Calculated properties

When CoCu (P63/mmc) is calculated with PBEsol (remark: another spin order may be lower), the magnetic moment is 1.50 μB per formula unit. We ran PBE+U on KLiMn3O6 (potassium lithium manganese oxide) (C2, No. 5) (remark: another spin order may be lower) and found that its net magnetic moment is 5.00 μB per formula unit. When RbErHgTe3 (rubidium erbium mercury telluride) (Cmcm, No. 63) is calculated with r2SCAN (remark: 4f moments left out), the magnetic moment is 0.00 μB per formula unit. We ran r²SCAN+U+rVV10 on LTO La2CuO4 and found that its total spin moment is 0.00 μB/formula unit. When Li2ZnSiS4 (I-42m, No. 121) is calculated with HSE06, the magnetic moment is 0.00 μB/formula unit. We ran r2SCAN on intermetallic Pr12Ni6Tl (Im-3, No. 204) (remark: 4f moments left out) and found that its magnetic moment is 0.00 μB per formula unit. When Ga2GeTe (P-4m2, No. 115) is calculated with r²SCAN+rVV10, the net magnetic moment is 0.00 μB per formula unit. When CuNi2O3 (copper nickel oxide) (C2/m, No. 12) is calculated with PBE, the net moment m per formula unit is 0.37 Bohr magnetons.